Nb6PtSn (Pm-3) by r²SCAN => Nb 4d partial density of states at the Fermi level per eV per Nb atom 1.44, Pt 5d partial density of states at the Fermi level per eV per Pt atom 0.66, Sn 5s partial density of states at the Fermi level per eV per Sn atom 0.038, Sn 5p partial density of states at the Fermi level per eV per Sn atom 0.24
monoclinic MoTa$_8$W$_2$ (C2/m, #12) by r²SCAN => Ta 5d partial density of states at the Fermi level per eV per Ta atom 0.75, W 5d partial density of states at the Fermi level per eV per W atom 0.53, Mo 4d partial density of states at the Fermi level per eV per Mo atom 0.56
tetragonal Ge$_3$La$_2$PdRh$_4$ (P$\bar{4}$m2, #115) by r²SCAN => La 5d partial density of states at the Fermi level per eV per La atom 0.45, La 4f partial density of states at the Fermi level per eV per La atom 0.070, Rh 4d partial density of states at the Fermi level per eV per Rh atom 0.39, Pd 4d partial density of states at the Fermi level per eV per Pd atom 0.38, Ge 4s partial density of states at the Fermi level per eV per Ge atom 0.051, Ge 4p partial density of states at the Fermi level per eV per Ge atom 0.32
orthorhombic Au$_2$Ba$_3$In$_9$ (Immm, #71) by r²SCAN => Ba 5d partial density of states at the Fermi level per eV per Ba atom 0.51, Au 5d partial density of states at the Fermi level per eV per Au atom 0.081, In 5s partial density of states at the Fermi level per eV per In atom 0.073, In 5p partial density of states at the Fermi level per eV per In atom 0.31
monoclinic AgBi$_2$Se$_4$Sn (P2/m, #10) by r²SCAN+rVV10 => Ag 4d partial density of states at the Fermi level per eV per Ag atom 0.012, Bi 6s partial density of states at the Fermi level per eV per Bi atom 0.005, Bi 6p partial density of states at the Fermi level per eV per Bi atom 0.58, Sn 5s partial density of states at the Fermi level per eV per Sn atom 0.020, Sn 5p partial density of states at the Fermi level per eV per Sn atom 0.44, Se 4p partial density of states at the Fermi level per eV per Se atom 0.093
orthorhombic CaSbSn (Cmcm, #63) by r²SCAN+rVV10 => Ca 3d partial density of states at the Fermi level per eV per Ca atom 0.28, Sn 5s partial density of states at the Fermi level per eV per Sn atom 0.055, Sn 5p partial density of states at the Fermi level per eV per Sn atom 0.55, Sb 5s partial density of states at the Fermi level per eV per Sb atom 0.035, Sb 5p partial density of states at the Fermi level per eV per Sb atom 0.31
hexagonal Rh$_2$SnSr (P6$_3$/mmc, #194) by r²SCAN => Sr 4d partial density of states at the Fermi level per eV per Sr atom 0.12, Rh 4d partial density of states at the Fermi level per eV per Rh atom 0.36, Sn 5s partial density of states at the Fermi level per eV per Sn atom 0.033, Sn 5p partial density of states at the Fermi level per eV per Sn atom 0.37
hexagonal FeSc$_6$Sn$_2$ (P$\bar{6}$2m, #189) by r²SCAN => Sc 3d partial density of states at the Fermi level per eV per Sc atom 0.29, Fe 3d partial density of states at the Fermi level per eV per Fe atom 0.17, Sn 5s partial density of states at the Fermi level per eV per Sn atom 0.003, Sn 5p partial density of states at the Fermi level per eV per Sn atom 0.16
orthorhombic zirconium diphosphide (Pnma, #62) by r²SCAN => Zr 4d partial density of states at the Fermi level per eV per Zr atom 0.18, P 3p partial density of states at the Fermi level per eV per P atom 0.073
Zr4NiSi (P4/mcc) by r²SCAN => Zr 4d partial density of states at the Fermi level per eV per Zr atom 0.76, Ni 3d partial density of states at the Fermi level per eV per Ni atom 0.26, Si 3p partial density of states at the Fermi level per eV per Si atom 0.12
NiCu7Zn4 (P-1) by r²SCAN => Ni 3d partial density of states at the Fermi level per eV per Ni atom 0.71, Cu 3d partial density of states at the Fermi level per eV per Cu atom 0.096, Zn 3d partial density of states at the Fermi level per eV per Zn atom 0.009
orthorhombic AsNb$_2$Pd$_8$ (Immm, #71) by r²SCAN => Nb 4d partial density of states at the Fermi level per eV per Nb atom 1.11, Pd 4d partial density of states at the Fermi level per eV per Pd atom 0.20, As 4s partial density of states at the Fermi level per eV per As atom 0.033, As 4p partial density of states at the Fermi level per eV per As atom 0.31
monoclinic As$_4$HfNi$_2$Pd$_2$Ti$_2$ (Pm, #6) by r²SCAN => Hf 5d partial density of states at the Fermi level per eV per Hf atom 0.15, Ti 3d partial density of states at the Fermi level per eV per Ti atom 0.26, Ni 3d partial density of states at the Fermi level per eV per Ni atom 0.13, Pd 4d partial density of states at the Fermi level per eV per Pd atom 0.057, As 4s partial density of states at the Fermi level per eV per As atom 0.004, As 4p partial density of states at the Fermi level per eV per As atom 0.059
Cs2Tl3Pb (C2/c) by r²SCAN => Tl 6s partial density of states at the Fermi level per eV per Tl atom 0.029, Tl 6p partial density of states at the Fermi level per eV per Tl atom 0.45, Pb 6s partial density of states at the Fermi level per eV per Pb atom 0.021, Pb 6p partial density of states at the Fermi level per eV per Pb atom 0.51
Sr2MgNi3Ge4 (P-4m2) by r²SCAN => Sr 4d partial density of states at the Fermi level per eV per Sr atom 0.37, Ni 3d partial density of states at the Fermi level per eV per Ni atom 0.61, Ge 4s partial density of states at the Fermi level per eV per Ge atom 0.036, Ge 4p partial density of states at the Fermi level per eV per Ge atom 0.47
Sr2In (Cmcm) by r²SCAN => Sr 4d partial density of states at the Fermi level per eV per Sr atom 0.43, In 5s partial density of states at the Fermi level per eV per In atom 0.031, In 5p partial density of states at the Fermi level per eV per In atom 0.58
orthorhombic Fe$_2$Pd$_3$Pt (Cmmm, #65) by r²SCAN => Fe 3d partial density of states at the Fermi level per eV per Fe atom 0.79, Pd 4d partial density of states at the Fermi level per eV per Pd atom 0.36, Pt 5d partial density of states at the Fermi level per eV per Pt atom 0.46
tetragonal OSc$_3$Zr (P4/mmm, #123) by r²SCAN => Sc 3d partial density of states at the Fermi level per eV per Sc atom 1.10, Zr 4d partial density of states at the Fermi level per eV per Zr atom 1.21, O 2p partial density of states at the Fermi level per eV per O atom 0.044
tetragonal Hf$_4$InPd$_{15}$ (P4/mmm, #123) by r²SCAN => Hf 5d partial density of states at the Fermi level per eV per Hf atom 0.12, Pd 4d partial density of states at the Fermi level per eV per Pd atom 0.027, In 5s partial density of states at the Fermi level per eV per In atom 0.042, In 5p partial density of states at the Fermi level per eV per In atom 0.18
hexagonal HfMnSi (P$\bar{6}$2m, #189) by r²SCAN => Hf 5d partial density of states at the Fermi level per eV per Hf atom 0.43, Mn 3d partial density of states at the Fermi level per eV per Mn atom 0.37, Si 3p partial density of states at the Fermi level per eV per Si atom 0.19
cubic AlHfPdPt (F$\bar{4}$3m, #216) by r²SCAN => Hf 5d partial density of states at the Fermi level per eV per Hf atom 0.73, Pd 4d partial density of states at the Fermi level per eV per Pd atom 0.33, Pt 5d partial density of states at the Fermi level per eV per Pt atom 0.31, Al 3p partial density of states at the Fermi level per eV per Al atom 0.38
Mg6VH16 (Fm-3m) by r²SCAN => V 3d partial density of states at the Fermi level per eV per V atom 0.035, H 1s partial density of states at the Fermi level per eV per H atom 0.065
orthorhombic AlGaLa$_2$ (Amm2, #38) by r²SCAN => La 5d partial density of states at the Fermi level per eV per La atom 0.85, La 4f partial density of states at the Fermi level per eV per La atom 0.059, Ga 4s partial density of states at the Fermi level per eV per Ga atom 0.014, Ga 4p partial density of states at the Fermi level per eV per Ga atom 0.42, Al 3p partial density of states at the Fermi level per eV per Al atom 0.35
tetragonal Ge$_4$IrRh$_3$Sr$_2$ (P$\bar{4}$m2, #115) by r²SCAN => Sr 4d partial density of states at the Fermi level per eV per Sr atom 0.20, Rh 4d partial density of states at the Fermi level per eV per Rh atom 0.25, Ir 5d partial density of states at the Fermi level per eV per Ir atom 0.24, Ge 4s partial density of states at the Fermi level per eV per Ge atom 0.032, Ge 4p partial density of states at the Fermi level per eV per Ge atom 0.19